We ran r2SCAN on ScRhBi in No. 216 and found that its E_form is -0.79 eV per atom. When CaYNi4In2 in Pmm2 is calculated with r2SCAN, the modulus of rigidity is 43.1 GPa, the modulus of elasticity is 111 GPa, the Poisson's ratio (μ) is 0.29, the calculated density is 6.94 g/cc, the modulus of hydrostatic compression is 85.4 GPa and the universal anisotropy index (5G_V/G_R + K_V/K_R − 6) is 1.2. We ran r2SCAN+U on CuFe2(PO4)3 in No. 167 and found that its elastic constant C11 is 237 GPa, its elastic constant C12 is 120 GPa, its elastic constant C13 is 83.5 GPa, its elastic constant C33 is 186 GPa, its elastic constant C44 is 29.5 GPa and its elastic constant C14 is 2.8 GPa. When BaCa2Pt7B2 in No. 166 is calculated with r2SCAN, the imaginary part of the dielectric constant due to interband transitions at 0.5 eV is 47, the imaginary part of the dielectric constant due to interband transitions at 0.75 eV is 43, the imaginary part of the dielectric constant due to interband transitions at 1 eV is 52, the imaginary part of the dielectric constant due to interband transitions at 1.25 eV is 45, the imaginary part of the dielectric constant due to interband transitions at 1.5 eV is 32 and the imaginary part of the dielectric constant due to interband transitions at 2 eV is 16. When amorphous W54Pt24Co17B5 is calculated with r2SCAN (remark: a learned potential made the glass; some cells are partly ordered), the mass density (ρ) is 17.7 g/cc. When Ti2Fe4Ga3 in No. 164 is calculated with r2SCAN, the maximum sphere-projected spin moment is 2.09 μ_B. When full-Heusler Fe2NbAl in No. 225 is calculated with r2SCAN with spin–orbit coupling, the spin-orbit-induced spin splitting in the valence band is 0.00 meV, the coefficient α of the SOC-induced valence-band spin splitting is 0.00 eV Å, the spin-orbit-induced spin splitting in the conduction band is 0.00 meV and the spin-splitting coefficient α for conduction electrons is 0.00 eV Å. We ran LDA+U on KCrOsO6 in No. 149 and found that its theoretical band gap is 0.32 eV. When Cs4B6Bi5Sb6 in F23 (temperature: 300) is calculated with r2SCAN, the Γ_4ph/Γ_total of heat-carrying phonons at 300 K (r2SCAN, BTE) is 9.0 % and the Λ at κ_cum/κ_L = 0.5 (r2SCAN phonon BTE, 300 K) is 13.7 nm. When Zr5PdSb3 in No. 193 is calculated with r2SCAN, the modulus of rigidity is 61.9 GPa, the modulus of elasticity is 159 GPa, the Poisson's ratio (μ) is 0.29, the calculated density is 8.08 g/cc, the modulus of hydrostatic compression is 125 GPa and the universal anisotropy index (5G_V/G_R + K_V/K_R − 6) is 0.23. When C9H14O5 in P21 is calculated with r2SCAN with spin–orbit coupling, the spin-orbit-induced spin splitting in the valence band is 2 meV and the spin-orbit-induced spin splitting in the conduction band is 1 meV. When BaCuSbTe3 in No. 11 is calculated with r2SCAN+rVV10, the modulus of rigidity is 20.8 GPa, the modulus of elasticity is 52.5 GPa, the Poisson's ratio (μ) is 0.26, the calculated density is 6.05 g/cc, the modulus of hydrostatic compression is 36.0 GPa and the universal anisotropy index (5G_V/G_R + K_V/K_R − 6) is 0.76.